According to r²SCAN+rVV10, Ca3Ir4Ge4 (I-43m) has a volume of the conventional unit cell of 432.1 Å³ and a number of atoms in the cell of 22.
According to PET-OMat-S (machine-learned potential), Lu2S2Te (Immm, orthorhombic) has a volume of the conventional unit cell of 284.4 Å³ and a number of formula units Z of 2.
At the vdW-DF2 level, Nb3IrNi2 (P4/mmm) shows a volume of the conventional unit cell of 96.13 Å³ and a number of formula units Z of 1.
According to r²SCAN, Cs3KAu2AsP (Pm, monoclinic) has a volume of the conventional unit cell (8 atoms) of 277.1 Å³.
According to r²SCAN, AuTc(PO4)2 (P-1, triclinic) has a volume of the conventional unit cell (12 atoms) of 155.8 Å³.
At the r²SCAN+rVV10 level, Pd4CoNiIn6 (I4/mmm) shows a volume of the conventional unit cell of 396.9 Å³ and a number of formula units Z of 2.
At the PBEsol level, BaNi2Ge (R-3m, rhombohedral) shows a volume of the conventional unit cell (hexagonal axes) of 238.7 Å³ and a number of formula units Z of 3.
At the PBEsol level, NbCoB2 (Pnma, orthorhombic) shows a volume of the conventional unit cell of 149.9 Å³ and a number of atoms in the cell of 16.
According to r²SCAN, Sc2Rh2Ga (Immm, orthorhombic) has a volume of the conventional unit cell (10 atoms) of 174.4 Å³.
According to r²SCAN+rVV10, RaSb (P-62m) has a volume of the conventional unit cell (Z = 6) of 556.9 Å³.
At the SevenNet-l3i5 (machine-learned potential) level, Cu2HgSnS2Se2 (C2) shows a volume of the conventional unit cell (16 atoms) of 378.5 Å³ and a volume per atom of 23.65 Å³.
According to r²SCAN, LaRu2P2 (I4/mmm) has a volume of the conventional unit cell of 177.8 Å³ and a number of atoms in the cell of 10.
At the AM05 level, LaHfP2 (R-3m, rhombohedral) shows a volume of the conventional unit cell (hexagonal axes, 12 atoms) of 255.5 Å³.
At the HSE06+D3 level, KInBr4 (Pnna, orthorhombic) shows a volume of the conventional unit cell of 815.5 Å³ and a number of atoms in the cell of 24.
At the LDA level, Sc4SnN2Se (P-6m2, hexagonal) shows a volume of the conventional unit cell of 123.0 Å³, a number of atoms in the cell of 8 and a volume per atom of 15.38 Å³.
At the r²SCAN+rVV10 level, Li2GeC3Br4 (P-3m1, trigonal) shows a volume of the conventional unit cell of 437.4 Å³ and a number of atoms in the cell of 20.